DFT results

Within r2SCAN+rVV10, C<sub>9</sub>H<sub>21</sub>Bi [No. 7] is found to have an E above hull of 105 meV/atom, a cohesive energy per atom of 4.02 eV per atom, a D<sub>calc</sub> of 2.10 g/cc and a heat of formation with spin-orbit effects included of -0.109 eV per atom.
NaNiScF<sub>6</sub> [No. 163] was studied in r2SCAN+U, where its E above hull equals 35 meV/atom and its D<sub>calc</sub> equals 3.39 g/cc.
Ba<sub>2</sub>ErRuO<sub>6</sub> [No. 225] was studied in r²SCAN (remark: 4f levels left out), where its E above hull equals 0.0 meV/atom, its D<sub>calc</sub> equals 7.39 g/cc and its net non-4f magnetic moment equals 0.00 μB per formula unit.
Li<sub>2</sub>B<sub>12</sub>H<sub>12</sub> [No. 14] was studied in r²SCAN, where its E above hull equals 0.0 meV/atom, its cohesive energy per atom equals 4.41 eV per atom and its D<sub>calc</sub> equals 1.12 g/cc. As measured, Li2B12H12 (cubic, Pa-3) has a density of 1.178 g/cm³ (X-ray density, powder X-ray diffraction).
K<sub>2</sub>TiBr<sub>4</sub>Cl<sub>2</sub> [No. 12] was studied in r2SCAN+rVV10, where its E above hull equals 1 meV/atom, its cohesive energy per atom equals 3.53 eV per atom and its D<sub>calc</sub> equals 3.35 g/cc.
ScNpO<sub>3</sub> [No. 62] was studied in r2SCAN+U, where its E above hull equals 0.0 meV/atom and its D<sub>calc</sub> equals 8.41 g/cc.
Within r²SCAN, Ra<sub>2</sub>EuSbO<sub>6</sub> [No. 225] is found to have an E above hull of 0.0 meV/atom, a cohesive energy per atom of 5.15 eV per atom and a D<sub>calc</sub> of 8.59 g/cc.
Within r2SCAN+rVV10, CeIn<sub>2</sub>PuSe<sub>4</sub> [No. 10] is found to have an E above hull of 86 meV/atom, a cohesive energy per atom of 4.39 eV per atom and a D<sub>calc</sub> of 6.44 g/cc.
PbS<sub>3</sub> [No. 11] was studied in r2SCAN+rVV10, where its E above hull equals 84 meV/atom, its cohesive energy per atom equals 3.33 eV per atom, its D<sub>calc</sub> equals 4.95 g/cc and its heat of formation with spin-orbit effects included equals -0.205 eV per atom.
Within r²SCAN, K<sub>2</sub>Ru(NO)(NO<sub>2</sub>)<sub>2</sub>Cl<sub>3</sub> [No. 11] is found to have an E above hull of 37 meV/atom, a cohesive energy per atom of 3.86 eV per atom and a D<sub>calc</sub> of 2.55 g/cc.
C<sub>6</sub>H<sub>8</sub>AgBF<sub>4</sub>N<sub>4</sub> [No. 2] was studied in r2SCAN+rVV10, where its E above hull equals 230 meV/atom, its cohesive energy per atom equals 4.71 eV per atom and its D<sub>calc</sub> equals 2.26 g/cc.
Within r2SCAN+rVV10, CsBiGeI<sub>6</sub> [No. 149] is found to have an E above hull of 63 meV/atom, a cohesive energy per atom of 2.48 eV per atom, a D<sub>calc</sub> of 4.43 g/cc and a heat of formation with spin-orbit effects included of -0.646 eV per atom.